First-principles data

Sn2TaHf3 [P-3m1, trigonal] by HSE06 (remark: doubtful: it includes the strain energy of another functional's geometry) → formation energy per atom -0.27 eV/atom
Y4PTeSe2 [P2/m, monoclinic] by r2SCAN+rVV10 → partial DOS of Y 4d states at E_F per eV and Y atom 0.61, partial DOS of P 3p states at E_F per eV and P atom 0.053, partial DOS of Te 5s states at E_F per eV and Te atom 0.004, partial DOS of Te 5p states at E_F per eV and Te atom 0.067, partial DOS of Se 4p states at E_F per eV and Se atom 0.068
SnHf3C [Cmcm, orthorhombic] by r²SCAN → K_0 144 GPa
Ag2CdI4 [I-42m], +1.2% biaxial strain in the (100) plane by r²SCAN → wavenumber of the lowest-lying optical phonon at the Brillouin zone centre (negative if imaginary) 28.42 cm-1, relative permittivity ε_r (electronic contribution, averaged over directions) 4.282, static refractive index n(0) averaged over directions 2.069